Within r2SCAN, Hf4AlC3 (space group P63/mmc) is found to have a CIE 1976 lightness of 76, a redness (a*) of 0.00, a b* of 8 and a CIELAB chroma C* of 8. Within r2SCAN, Au8Sb (space group I4/mmm) is found to have a real part of the relative permittivity at 633 nm of -17 and an ε_2 at 633 nm of 13. the (010) IrSiTe surface (space group P21/c) (Si termination above Te) was studied in r2SCAN, where its occupied surface-state level above the bulk VBM equals 0.35 eV, its bulk CBM minus lowest unoccupied surface-state energy equals 0.37 eV and its isotropic surface stress f (tensile positive) equals 0.0 N/m. I-42d ZnSnAs2(110) on I-42d ZnGeAs2(110) was studied in r2SCAN+rVV10 (remark: not checked against measurements), where its valence band offset of ZnSnAs2 with respect to ZnGeAs2 equals -0.01 eV and its conduction band offset of ZnSnAs2 with respect to ZnGeAs2 equals -0.33 eV. Within r2SCAN, Ca2B5 (space group C2/c) is found to have a B_0 of 95 GPa. rhombohedral Bi2Te3 (ε_[11-20] = -3%, uniaxial) was studied in GFN1-xTB (tight binding), where its lowest q = 0 optical phonon frequency ν_opt (minus sign if imaginary) equals 44.44 cm⁻¹. Ni3In (space group I4/mmm) was studied in r2SCAN, where its per-atom electron population of the occupied Ni(3d) states equals 8.9, its centre of gravity of the occupied Ni 3d states with respect to the Fermi energy equals -1.68 eV, its per-atom electron population of the occupied In(5s) states equals 1.3, its centre of gravity of the occupied In 5s states with respect to the Fermi energy equals -6.81 eV, its per-atom electron population of the occupied In(5p) states equals 2.6 and its centre of gravity of the occupied In 5p states with respect to the Fermi energy equals -3.85 eV. Within AM05, CdLaZnIn2 (space group I4mm) is found to have an enthalpy of formation of -0.38 eV atom⁻¹. Co6GeSi (space group P4/mmm) was studied in r2SCAN with spin–orbit coupling, where its μ₀M_spin equals 1.29 T. Within Vashishta (force field), 36H-SiC (space group P3m1) (+6.75% shear strain between [0001] and [11-20]) is found to have an E(ε) − E(0) of 17.55 meV per atom and a shear component of the stress tensor of 7.889 GPa. La2Cl5 (space group P21/m) was studied in r2SCAN+rVV10, where its rms displacement u_rms of La along [100] at T = 298 K equals 0.108 Å, its rms displacement of La along the b axis at 298 K equals 0.089 Å, its La c-axis RMS displacement at 298 K equals 0.105 Å, its rms displacement u_rms of Cl along [100] at T = 298 K equals 0.117 Å, its rms displacement of Cl along the b axis at 298 K equals 0.117 Å and its Cl c-axis RMS displacement at 298 K equals 0.123 Å. Within r2SCAN, FeGa (space group R-3m) (absolute temperature 300 K) (remark: metallic, and in good metals electrons carry most of the heat; the lattice part leaves out scattering by electrons, so may be too high) is found to have a lattice thermal conductivity κ_L of an individual 100 nm crystallite along the a axis of 1.8 W m⁻¹ K⁻¹, a κ_L along b in a single 100 nm grain of 1.8 W m⁻¹ K⁻¹ and a κ_L ∥ c (within one 100 nm grain) of 2.3 W m⁻¹ K⁻¹. A neutral aluminum monovacancy (V(Al)) (site 2 of 4) in AgAl7 (space group R-3m) (Ag-rich limit, 32-atom supercell) was studied in mBEEF (remark: doubtful: it includes the strain energy of another functional's geometry), where its defect formation energy equals 0.78 eV. Within r2SCAN+rVV10, Se2O3F2 (space group P-1) is found to have an effective electron mass at 17° to the ab-plane normal of 1.6 m_e, an effective mass m_n* for electrons 19° away from [110] of 3.9 m_e and an effective mass m_n* for electrons 23° away from [1−10] of 8.4 m_e. Within r2SCAN, KSb2(PO4)(SO4)2 (space group P-1) (remark: without LO-TO splitting) is found to have an ω_max(Γ) of 1271 cm⁻¹. N-type conduction in Cd2SeS (space group I-42d) was studied in r2SCAN with spin–orbit coupling, where its S (900 K, doping 1e+18 cm⁻³) equals -381 μV/K, its S (900 K, doping 1e+19 cm⁻³) equals -195 μV/K and its S (900 K, doping 1e+20 cm⁻³) equals -69 μV/K. the (001) Cu2MgO4 surface (space group I41/amd) was studied in r2SCAN+U, where its surface ionization potential equals 6.07 eV. Within r2SCAN, ZnF2 (space group Pa-3) is found to have a mean Bader basin volume V_Bader of Zn of 8.6 Å^3 and a mean Bader basin volume V_Bader of F of 11.5 Å^3. Bromine at the sulfur position (Br(S)) (site 2 of 3) in Zr2S3Te (space group C2/m) (1 in every 18 substituted) was studied in PET-OMat-S+D3(BJ) (machine-learned potential), where its substitution energy equals -0.14 eV. Within HSE06, Fe3Te4 (space group R-3) is found to have a computed band gap E_g of 0.00 eV. MoSeS (space group P-3m1) was studied in r2SCAN+rVV10, where its ∂P_a/∂T at constant strain at 300 K equals 1.8 MPa/K, its temperature derivative of thermal pressure in the b direction at 300 K equals 1.8 MPa/K and its compressive thermal stress along c per unit temperature rise in a fixed cell at 300 K equals 0.47 MPa/K. AcIrI (space group P4/nmm) was studied in rev-vdW-DF2, where its enthalpy of formation equals -0.85 eV atom⁻¹. Within HSE06, W2MoGeC4 (space group P3m1) (remark: without LO-TO splitting) is found to have an ω_max(Γ) of 747 cm⁻¹. Within r2SCAN+U, LiPbCrCl6 (space group P-31c) is found to have a Curie–Weiss temperature of -3.1 K.